Calculated properties

- zinc-blende InBi: r²SCAN+rVV10 ΔH_f -0.04 eV/atom
- SrCa3IrO6 (space group C2): DFT (r2SCAN) E_hull 31 meV atom⁻¹, energy of cohesion 5.51 eV/atom, ρ_calc 5.64 g/cm^3, formation enthalpy with spin-orbit coupling -2.591 eV/atom
- Y2SiO5 (space group P21/c), interstitial O: DD-RSH-CAM (+2/+1) defect level above the top of the valence band 1.54 eV, (+2/+1) defect level below the bottom of the conduction band 6.64 eV, (+1/0) defect level above the top of the valence band 2.00 eV, (+1/0) defect level below the bottom of the conduction band 6.18 eV, (0/−2) defect level above the top of the valence band 4.19 eV, (0/−2) defect level below the bottom of the conduction band 3.99 eV
- NaOH·H2O (space group Pbca): r²SCAN+rVV10 shifted to the HSE06 gap refractive index along the a axis at 589 nm 1.48, n_b(589 nm) 1.46, refractive index n in the crystallographic c direction at λ = 589 nm 1.50
- ScZrS3 (scandium zirconium sulfide) (space group P21/m): DFT (r2SCAN) bare Drude plasma energy 2.51 eV, minimum Drude plasma frequency over polarization directions 1.13 eV, lowest volume plasmon energy E_p 19.36 eV, opaque-surface solar absorptance α_sol 70 %, luminous transmittance of a 10 nm thick film 77 %, width of the hyperbolic region 0.26 eV
- Cs2Te3 (cesium telluride) (space group Immm): r²SCAN+rVV10 volume per atom 43.0 A^3/atom
- LiBiP2O7 (space group P21): DFT (r2SCAN) E_hull 24 meV atom⁻¹, energy of cohesion 5.01 eV/atom, ρ_calc 4.43 g/cm^3, formation enthalpy with spin-orbit coupling -2.183 eV/atom
- Au4Sb (space group I4/m): DFT (r2SCAN) 450 nm reflectance 65 %, 550 nm reflectance 70 %, 633 nm reflectance 72 %, 650 nm reflectance 72 %